Simulation summary

We ran r²SCAN on AlIn2GaN4 in I-4 and found that its density is 6.083 g/cm3, its average nearest-neighbour interatomic distance is 1.971 Å, its cell length a is 4.743 Å, its cell length c is 9.278 Å, its average distance between In and its 4 nearest neighbours is 2.162 Å and its average distance between Al and its 4 nearest neighbours is 1.896 Å.
We ran r²SCAN on TaPdRhAl in I4/mmm and found that its density is 11.81 g/cm3, its average nearest-neighbour interatomic distance is 2.632 Å, its cell length a is 4.047 Å, its cell length c is 14.32 Å, its average distance between Rh and its 13 nearest neighbours is 2.790 Å and its average distance between Pd and its 13 nearest neighbours is 2.792 Å.
We ran r²SCAN on Sr2Cu4Ga3Ge in P-4m2 and found that its density is 6.31 g/cm3.
We ran r²SCAN on Ag2AlBSe4 in I-4 and found that its density is 5.41 g/cm3, its decomposition energy (negative if stable) is 37 meV per atom and its cohesion energy is 3.63 eV/atom.
When Be2(BO3)F in R-3c is calculated with r²SCAN, the density is 2.24 g/cm3, the decomposition energy (negative if stable) is -54 meV per atom and the cohesion energy is 6.32 eV/atom.
As measured, BaGe2P2 (P42mc) has a density of 4.6 g/cm³ (single crystal, measured density). When BaGe2P2 in R-3m is calculated with r²SCAN, the density is 4.83 g/cm3, the decomposition energy (negative if stable) is 213 meV per atom, the cohesion energy is 3.73 eV/atom and the DOS at the Fermi level is 0.05 per eV per atom.
When amorphous Al55Si40B5 oxide is calculated with r2SCAN+rVV10 (remark: a learned potential made the glass), the density is 2.66 g/cm3.
When PbGe2Si5 in Pmm2 is calculated with r²SCAN, the density is 4.487 g/cm3, the average nearest-neighbour interatomic distance is 2.428 Å, the cell length a is 3.994 Å, the b-axis lattice constant is 3.998 Å, the cell length c is 11.42 Å and the average distance from the Pb site to its 4 nearest neighbors is 2.604 Å.